DFT results

Within Stillinger-Weber (force field), zinc-blende CdSe (ε_biax = +0.8% in the (001) plane) is found to have an energy relative to the unstrained cell of 1.020 meV/atom and a mean in-plane stress, positive in tension of 0.730 GPa. O3-CoNaO2 (ε_biax = -0.5% in the (0001) plane) was studied in r2SCAN meta-GGA, where its energy relative to the unstrained cell equals 0.625 meV/atom and its mean in-plane stress, positive in tension equals -2.054 GPa. cubic Mg2Si (Fm-3m) (ε_biax = -0.75% in the (001) plane) was studied in PBEsol+D3(BJ), where its energy relative to the unstrained cell equals 1.087 meV/atom and its mean in-plane stress, positive in tension equals -1.141 GPa. Within PET-OMAD-S+D3(BJ) (machine-learned potential), tetragonal CdS2Zn (P-4m2) (ε_biax = +2.4% in the (001) plane) is found to have an energy relative to the unstrained cell of 4.747 meV/atom and a mean in-plane stress, positive in tension of 1.452 GPa. Within DFT (PBEsol), rhombohedral HgMgSe2 (R3m) (ε_biax = -1% in the (10-10) plane) is found to have an energy relative to the unstrained cell of 1.082 meV/atom and a mean in-plane stress, positive in tension of -0.611 GPa. hexagonal Al3Sb3Zr10 (P-62m) (ε_biax = -1.2% in the (0001) plane) was studied in SevenNet-l3i5 (machine-learned potential), where its energy relative to the unstrained cell equals 3.418 meV/atom and its mean in-plane stress, positive in tension equals -2.135 GPa. Within DFT-LDA, orthorhombic Si3Sn (Fmm2) (ε_biax = -0.5% in the (001) plane) is found to have an energy relative to the unstrained cell of 0.469 meV/atom and a mean in-plane stress, positive in tension of -0.617 GPa. Within PET-OMAD-S (machine-learned potential), hexagonal AuGeSc (P63mc) (biaxially strained by +1% in the (0001) plane, cell otherwise fixed) is found to have an energy relative to the unstrained cell of 3.469 meV/atom and a mean in-plane stress, positive in tension of 2.988 GPa. MnP-type PdSn (ε_biax = +1% in the (100) plane) was studied in DFT (PBEsol) (remark: doubtful), where its energy relative to the unstrained cell equals 1.317 meV/atom. Within DFT (PBEsol), wurtzite AlN (P63mc) (-2.25% uniaxial deformation along [11-20], cell otherwise fixed) is found to have an energy relative to the unstrained cell of 6.599 meV/atom and a uniaxial stress, positive in tension of -9.016 GPa. Within MACE-MPA-0 (machine-learned potential), cubic TeZn (F-43m) (biaxially strained by -1.5% in the (110) plane, cell otherwise fixed) is found to have an energy relative to the unstrained cell of 4.715 meV/atom and a mean in-plane stress, positive in tension of -1.744 GPa. trigonal AlGaN2 (P3m1) (-1.5% uniaxial strain parallel to [0001]) was studied in PET-OMat-S (machine-learned potential), where its energy relative to the unstrained cell equals 2.733 meV/atom and its uniaxial stress, positive in tension equals -5.081 GPa.